- Pt₄Mg₃Sc (#51): DFT-r2SCAN volume of the unit cell (Z = 2) 257.3 Å³
- barium hexafluorohafnate (#225): DFT-r2SCAN volume of the unit cell 779.2 Å³, number of formula units Z 4
- CsRbLi2Hg2Te4 (Cmm2): rev-vdW-DF2 volume of the unit cell (20 atoms) 710.4 Å³, volume per atom 35.52 Å³
- VLa₃O₆ (#189): DFT-PBEsol volume of the unit cell 196.7 Å³, number of formula units Z 1
- InAlNSb (R3m): PET-OMAD-S (machine-learned potential) volume of the unit cell (hexagonal axes, 12 atoms) 256.4 Å³
- CdI2-type titanium dichloride (#164): HSE06+D3 volume of the unit cell (Z = 1) 64.59 Å³
- GaP6N11 (Cm): r2SCAN+rVV10 volume of the unit cell (Z = 2) 358.2 Å³
- BiAuCa₂ (#225): DFT-r2SCAN volume of the unit cell 436.1 Å³, number of atoms in the cell 16
- Ni14PtCu (Amm2): DFT-r2SCAN volume of the unit cell (Z = 2) 351.4 Å³, volume per atom 10.98 Å³
- AlScGa₂O₆ (#146): MACE-MPA-0 (machine-learned potential) volume of the unit cell (hexagonal axes, Z = 3) 304.4 Å³, volume per atom 10.15 Å³
- Mn₄SiP₈ (#88): DFT-PBE volume of the unit cell 799.8 Å³, number of formula units Z 4
- TaBiPb₂O₆ (#123): DFT-PBEsol volume of the unit cell 150.1 Å³, number of atoms in the cell 10